r²SCAN with spin–orbit coupling gives mobile holes (h⁺) in Na2Al(OH)4Cl in P4/nmm a peak relaxation-time-normalized power factor at 300 K of 10 ×10¹⁰ W/(m K² s), a peak relaxation-time-normalized power factor at 600 K of 16 ×10¹⁰ W/(m K² s) and a peak relaxation-time-normalized power factor at 900 K of 18 ×10¹⁰ W/(m K² s).
r²SCAN with spin–orbit coupling predicts that mobile electrons in δ-germanium disulphide in I41/acd has a maximum PF/τ at 300 K with a Seebeck coefficient of at least 100 μV/K in magnitude of 5.0 ×10¹⁰ W/(m K² s).
HSE06 with spin–orbit coupling predicts that mobile holes (h⁺) in dipotassium yttrium pentafluoride in Pnma (remark: The holes are so heavy that they may hop rather than move in bands, which the calculation assumes) has a peak relaxation-time-normalized power factor at 300 K of 4.7 ×10¹⁰ W/(m K² s), a peak relaxation-time-normalized power factor at 600 K of 4.3 ×10¹⁰ W/(m K² s) and a peak relaxation-time-normalized power factor at 900 K of 4.1 ×10¹⁰ W/(m K² s).
HSE06 with spin–orbit coupling gives mobile electrons in cubic perovskite AgZnF3 a peak relaxation-time-normalized power factor at 300 K of 2.8 ×10¹⁰ W/(m K² s), a peak relaxation-time-normalized power factor at 600 K of 7.9 ×10¹⁰ W/(m K² s) and a peak relaxation-time-normalized power factor at 900 K of 14 ×10¹⁰ W/(m K² s).
HSE06 with spin–orbit coupling gives mobile electrons in BaMgBiF in P4/nmm a maximum PF/τ at 300 K with a Seebeck coefficient of at least 100 μV/K in magnitude of 2.9 ×10¹⁰ W/(m K² s), a maximum PF/τ at 600 K with a Seebeck coefficient of at least 100 μV/K in magnitude of 12 ×10¹⁰ W/(m K² s) and a maximum PF/τ at 900 K with a Seebeck coefficient of at least 100 μV/K in magnitude of 41 ×10¹⁰ W/(m K² s).
HSE06 with spin–orbit coupling predicts that mobile electrons in Ba3Zn6Si4TeO20 in C2/m has a peak relaxation-time-normalized power factor at 300 K of 2.7 ×10¹⁰ W/(m K² s), a peak relaxation-time-normalized power factor at 600 K of 7.3 ×10¹⁰ W/(m K² s) and a peak relaxation-time-normalized power factor at 900 K of 12 ×10¹⁰ W/(m K² s).
r²SCAN with spin–orbit coupling predicts that mobile electrons in sodium hexafluoroarsenate(V) in Fm-3m has a peak relaxation-time-normalized power factor at 300 K of 3.8 ×10¹⁰ W/(m K² s), a peak relaxation-time-normalized power factor at 600 K of 10 ×10¹⁰ W/(m K² s) and a peak relaxation-time-normalized power factor at 900 K of 18 ×10¹⁰ W/(m K² s).
HSE06 with spin–orbit coupling gives mobile holes (h⁺) in BaSrMgAs2 in Cmc21 a peak relaxation-time-normalized power factor at 300 K of 6.0 ×10¹⁰ W/(m K² s), a peak relaxation-time-normalized power factor at 600 K of 17 ×10¹⁰ W/(m K² s) and a peak relaxation-time-normalized power factor at 900 K of 27 ×10¹⁰ W/(m K² s).
HSE06 with spin–orbit coupling predicts that holes in ZnGaAsS in R3m has a peak relaxation-time-normalized power factor at 300 K of 5.5 ×10¹⁰ W/(m K² s), a peak relaxation-time-normalized power factor at 600 K of 19 ×10¹⁰ W/(m K² s) and a peak relaxation-time-normalized power factor at 900 K of 35 ×10¹⁰ W/(m K² s).
HSE06 with spin–orbit coupling predicts that mobile holes (h⁺) in Ba3SrSb2O9 in P-1 (remark: The holes are so heavy that they may hop rather than move in bands, which the calculation assumes) has a peak relaxation-time-normalized power factor at 300 K of 5.7 ×10¹⁰ W/(m K² s).
HSE06 with spin–orbit coupling gives mobile electrons in cuprous phosphate in I-42m a peak relaxation-time-normalized power factor at 300 K of 2.7 ×10¹⁰ W/(m K² s), a peak relaxation-time-normalized power factor at 600 K of 7.7 ×10¹⁰ W/(m K² s) and a peak relaxation-time-normalized power factor at 900 K of 14 ×10¹⁰ W/(m K² s).
r²SCAN with spin–orbit coupling predicts that mobile holes (h⁺) in Ga2SnO4 in Ama2 has a peak relaxation-time-normalized power factor at 300 K of 18 ×10¹⁰ W/(m K² s), a peak relaxation-time-normalized power factor at 600 K of 24 ×10¹⁰ W/(m K² s) and a peak relaxation-time-normalized power factor at 900 K of 26 ×10¹⁰ W/(m K² s).
r²SCAN with spin–orbit coupling gives mobile electrons in Bi3SbTe6 in R-3m (remark: The undoped crystal's own electrons and holes change the coefficient by 10 μV/K or more up to 10¹⁹ per cm³ at 300 K, up to 10¹⁹ at 600 K and up to 10²⁰ at 900 K, and the second set's often at heavier doping and lower temperature too. Those values, of which some even have their sign reversed, hang on the gap, and on giving electrons and holes the same relaxation time. r2SCAN usually makes a gap too narrow. HSE06 gives these bands a gap of 0.12 eV) a maximum PF/τ at 600 K with a Seebeck coefficient of at least 100 μV/K in magnitude of 10 ×10¹⁰ W/(m K² s) and a maximum PF/τ at 900 K with a Seebeck coefficient of at least 100 μV/K in magnitude of 14 ×10¹⁰ W/(m K² s).
r²SCAN with spin–orbit coupling predicts that electrons in Tl2PbZrSe4 in C2/c (remark: The undoped crystal's own electrons and holes change the coefficient by 10 μV/K or more up to 10¹⁸ per cm³ at 900 K, and the second set's often at heavier doping and lower temperature too. Those values hang on the gap, and on giving electrons and holes the same relaxation time. r2SCAN usually makes a gap too narrow. HSE06 gives these bands a gap of 0.82 eV) has a maximum PF/τ at 300 K with a Seebeck coefficient of at least 100 μV/K in magnitude of 2.7 ×10¹⁰ W/(m K² s).
HSE06 with spin–orbit coupling predicts that mobile electrons in silver metaborate in Cc has a peak relaxation-time-normalized power factor at 300 K of 4.0 ×10¹⁰ W/(m K² s), a peak relaxation-time-normalized power factor at 600 K of 11 ×10¹⁰ W/(m K² s) and a peak relaxation-time-normalized power factor at 900 K of 20 ×10¹⁰ W/(m K² s).
HSE06 with spin–orbit coupling predicts that electrons in K2TiO3 in Cmcm has a maximum PF/τ at 300 K with a Seebeck coefficient of at least 100 μV/K in magnitude of 7.5 ×10¹⁰ W/(m K² s).
r²SCAN with spin–orbit coupling predicts that mobile electrons in GaAlO3 in Pna21 has a peak relaxation-time-normalized power factor at 300 K of 2.4 ×10¹⁰ W/(m K² s), a peak relaxation-time-normalized power factor at 600 K of 6.7 ×10¹⁰ W/(m K² s) and a peak relaxation-time-normalized power factor at 900 K of 12 ×10¹⁰ W/(m K² s).
HSE06 with spin–orbit coupling gives mobile holes (h⁺) in Ca3Ga2As4 in Pnnm a peak relaxation-time-normalized power factor at 600 K of 10 ×10¹⁰ W/(m K² s) and a peak relaxation-time-normalized power factor at 900 K of 20 ×10¹⁰ W/(m K² s).
HSE06 with spin–orbit coupling predicts that mobile holes (h⁺) in K(NH3)2NH2 in C2221 has a peak relaxation-time-normalized power factor at 300 K of 14 ×10¹⁰ W/(m K² s), a peak relaxation-time-normalized power factor at 600 K of 16 ×10¹⁰ W/(m K² s) and a peak relaxation-time-normalized power factor at 900 K of 15 ×10¹⁰ W/(m K² s).
hybrid DFT (HSE06) gives mobile electrons in Li3PrSb2 in P-3m1 a peak relaxation-time-normalized power factor at 300 K of 9.9 ×10¹⁰ W/(m K² s), a peak relaxation-time-normalized power factor at 600 K of 31 ×10¹⁰ W/(m K² s) and a peak relaxation-time-normalized power factor at 900 K of 61 ×10¹⁰ W/(m K² s).
HSE06 with spin–orbit coupling predicts that mobile electrons in Ca5GeSe6 in C2/m has a peak relaxation-time-normalized power factor at 300 K of 11 ×10¹⁰ W/(m K² s), a peak relaxation-time-normalized power factor at 600 K of 30 ×10¹⁰ W/(m K² s) and a peak relaxation-time-normalized power factor at 900 K of 50 ×10¹⁰ W/(m K² s).
r²SCAN with spin–orbit coupling predicts that mobile electrons in alpha-(UO2)2(C2O4)(OH)2·2H2O (remark: The electrons are so heavy that they may hop rather than move in bands, which the calculation assumes) has a peak relaxation-time-normalized power factor at 300 K of 2.6 ×10¹⁰ W/(m K² s), a peak relaxation-time-normalized power factor at 600 K of 1.6 ×10¹⁰ W/(m K² s) and a peak relaxation-time-normalized power factor at 900 K of 1.1 ×10¹⁰ W/(m K² s).
HSE06 with spin–orbit coupling gives mobile electrons in Sr3CaTe4 in Cmmm a peak relaxation-time-normalized power factor at 300 K of 9.9 ×10¹⁰ W/(m K² s), a peak relaxation-time-normalized power factor at 600 K of 28 ×10¹⁰ W/(m K² s) and a peak relaxation-time-normalized power factor at 900 K of 50 ×10¹⁰ W/(m K² s).
r²SCAN with spin–orbit coupling predicts that mobile electrons in perovskite strontium tantalum oxynitride (remark: The undoped crystal's own electrons and holes change the coefficient by 10 μV/K or more up to 10¹⁸ per cm³ at 900 K, and the second set's often at heavier doping and lower temperature too. Those values hang on the gap, and on giving electrons and holes the same relaxation time. r2SCAN usually makes a gap too narrow. HSE06 gives these bands a gap of 1.94 eV) has a maximum PF/τ at 300 K with a Seebeck coefficient of at least 100 μV/K in magnitude of 23 ×10¹⁰ W/(m K² s).
HSE06 with spin–orbit coupling gives mobile holes (h⁺) in MgInAlF6 in P312 a peak relaxation-time-normalized power factor at 300 K of 9.9 ×10¹⁰ W/(m K² s), a peak relaxation-time-normalized power factor at 600 K of 22 ×10¹⁰ W/(m K² s) and a peak relaxation-time-normalized power factor at 900 K of 27 ×10¹⁰ W/(m K² s).
HSE06 with spin–orbit coupling gives electrons in Cs5Nb2S4Cl9 in Immm (remark: The electrons are so heavy that they may hop rather than move in bands, which the calculation assumes) a peak relaxation-time-normalized power factor at 300 K of 6.1 ×10¹⁰ W/(m K² s), a peak relaxation-time-normalized power factor at 600 K of 8.0 ×10¹⁰ W/(m K² s) and a peak relaxation-time-normalized power factor at 900 K of 8.2 ×10¹⁰ W/(m K² s).
HSE06 with spin–orbit coupling gives electrons in Cu2MgSiTeSe3 in Cm a peak relaxation-time-normalized power factor at 300 K of 3.0 ×10¹⁰ W/(m K² s), a peak relaxation-time-normalized power factor at 600 K of 12 ×10¹⁰ W/(m K² s) and a peak relaxation-time-normalized power factor at 900 K of 26 ×10¹⁰ W/(m K² s).
HSE06 with spin–orbit coupling predicts that holes in MgHgZn2S4 in I-42m has a maximum PF/τ at 300 K with a Seebeck coefficient of at least 100 μV/K in magnitude of 16 ×10¹⁰ W/(m K² s).
HSE06 with spin–orbit coupling gives mobile holes (h⁺) in CuHg2AlS4 in I-4 a peak relaxation-time-normalized power factor at 300 K of 19 ×10¹⁰ W/(m K² s), a peak relaxation-time-normalized power factor at 600 K of 47 ×10¹⁰ W/(m K² s) and a peak relaxation-time-normalized power factor at 900 K of 67 ×10¹⁰ W/(m K² s).
HSE06 with spin–orbit coupling gives mobile electrons in AgGa5Te8 in C2 a maximum PF/τ at 300 K with a Seebeck coefficient of at least 100 μV/K in magnitude of 2.2 ×10¹⁰ W/(m K² s) and a maximum PF/τ at 600 K with a Seebeck coefficient of at least 100 μV/K in magnitude of 9.6 ×10¹⁰ W/(m K² s).
HSE06 with spin–orbit coupling predicts that mobile holes (h⁺) in AgCd2InSe4 in I-42m has a peak relaxation-time-normalized power factor at 300 K of 6.7 ×10¹⁰ W/(m K² s), a peak relaxation-time-normalized power factor at 600 K of 24 ×10¹⁰ W/(m K² s) and a peak relaxation-time-normalized power factor at 900 K of 44 ×10¹⁰ W/(m K² s).
r²SCAN with spin–orbit coupling gives electrons in defect chalcopyrite ZnGa2Se4 in I-4 a peak relaxation-time-normalized power factor at 300 K of 2.8 ×10¹⁰ W/(m K² s), a peak relaxation-time-normalized power factor at 600 K of 10 ×10¹⁰ W/(m K² s) and a peak relaxation-time-normalized power factor at 900 K of 23 ×10¹⁰ W/(m K² s).